## YMgAl (No. 194)
r2SCAN results
interband part of Im ε(ω) at a photon energy of 3 eV: 17
interband part of Im ε(ω) at a photon energy of 5 eV: 6.0

## NiAu₄ (No. 87), (101) surface, 10.0 Å film
r2SCAN results
D(E) averaged from about 0.2 eV below to about 0.2 eV above E_F: 0.554 states/eV per atom